Cd2RhAl3 (space group R-3m), at 10 GPa by PBEsol+DMFT => Sommerfeld coefficient 4.686 mJ/(mol K²)
C14 Laves phase TaCo2, +4.5% strain along the [11-20] axis, no transverse cell relaxation by PBEsol+DMFT => Sommerfeld coefficient 14.616 mJ/(mol K²)
(0 1 0)-oriented TiCoP surface (space group Pnma), film thickness 7.0 Å by PBEsol+DMFT => Sommerfeld coefficient 7.302 mJ/(mol K²)
(1 0 0)-oriented YFeSi surface (space group P4/nmm), film thickness 12.0 Å by PBEsol+DMFT => Sommerfeld coefficient 24.066 mJ/(mol K²)
AuCd-type MoIr by PBEsol+DMFT (remark: doubtful: differences from other cells or methods may come from unequal k-meshes, smearings or other settings) => Sommerfeld coefficient 3.374 mJ/(mol K²)
Fe2GaSi (space group P4/mmm) by PBEsol+DMFT => Sommerfeld coefficient 13.292 mJ/(mol K²)
TiTaRuAl5 (space group P4/mmm) by PBEsol+DMFT => Sommerfeld coefficient 14.456 mJ/(mol K²)
Ti2AlC (space group R-3m), -1.5% biaxial strain in the (11-20) plane by PBEsol+DMFT => Sommerfeld coefficient 3.548 mJ/(mol K²); vs measured: unstrained Ti2AlC (MAX phase, P63/mmc): Sommerfeld coefficient = 4.6 mJ/(mol K²) (low-temperature heat capacity)
MoVSe4 (space group P-6m2) by PBEsol+DMFT => Sommerfeld coefficient 15.588 mJ/(mol K²)
Ta8Co (space group I4/mmm) by PBEsol+DMFT => Sommerfeld coefficient 20.286 mJ/(mol K²)
MgRhSi2 (space group Cmcm) by PBEsol+DMFT => Sommerfeld coefficient 2.772 mJ/(mol K²)
ZrNi2Cd5 (space group I4/mmm) by PBEsol+DMFT => Sommerfeld coefficient 10.944 mJ/(mol K²)
CaRh2O6 (space group P-31m) by PBEsol+DMFT => Sommerfeld coefficient 33.615 mJ/(mol K²)
Co3CuMg2 (space group P3m1), pressurized to 4.5 GPa by PBEsol+DMFT => Sommerfeld coefficient 56.634 mJ/(mol K²)
AgCo4Ni3 (space group P3m1), (0001) plane strained biaxially by -0.75% by PBEsol+DMFT => Sommerfeld coefficient 89.28 mJ/(mol K²)
TiVN2 (space group R-3m) by PBEsol+DMFT => Sommerfeld coefficient 10.212 mJ/(mol K²)